Simulation summary

Formula  Symmetry  Functional  Result
Fe$_2$ThPaN$_4$  P4/mmm  r²SCAN  volume of the conventional unit cell 98.40 Å³; number of formula units Z 1; volume per atom 12.30 Å³
HfPtSi$_2$  Pmn2$_1$  r²SCAN  unit-cell volume 123.0 Å³; number of atoms in the cell 8; volume per atom 15.37 Å³
monoclinic WO$_3$  P2$_1$/c  r²SCAN  unit cell volume 429.1 Å³; number of atoms in the cell 32
Zn$_2$SSe  R3m  CHGNet 0.3.0+D3(BJ) (machine-learned potential)  volume of the unit cell (hexagonal axes, 12 atoms) 252.8 Å³
LiV3O4  P21  r2SCAN+U  cell volume V (Z = 2) 151.0 Å³; volume per atom 9.440 Å³
Ag2AlGaTe4  I-4  GGA-PBEsol  unit cell volume 477.9 Å³; number of formula units Z 2
TaAs$_2$  C2/m  GGA-PBEsol  unit-cell volume 212.4 Å³; number of formula units Z 4
Cs$_2$CuNbSe$_4$  Fddd  vdW-DF-cx  unit-cell volume 2079 Å³; number of formula units Z 8; volume per atom 32.49 Å³